Calculated properties

Q: What does r²SCAN, quasi-harmonic to first order, at constant pressure, with the electrons' part, if any give for Zr5ZnSn3 [P63/mcm]?
A: The heat capacity at constant pressure at room temperature (r2SCAN) is 221.4 J/(mol K).

Q: What does r²SCAN, quasi-harmonic to first order, at constant pressure, with the electrons' part, if any give for clinopyroxene MgGeO3 [C2/c]?
A: The heat capacity at constant pressure at room temperature (r2SCAN) is 90.0 J/(mol K).

Q: What does r²SCAN, quasi-harmonic to first order, at constant pressure, with the electrons' part, if any give for TiVGaC [P63mc]?
A: The heat capacity at constant pressure at room temperature (r2SCAN) is 80.8 J/(mol K).

In experiments on Al2O3 (corundum, R-3c), the heat capacity is 78 J/(mol K) (293 K).
Q: What does r²SCAN, quasi-harmonic to first order, at constant pressure, with the electrons' part, if any give for Al2O3 [P-3m1]?
A: The heat capacity at constant pressure at room temperature (r2SCAN) is 80.0 J/(mol K).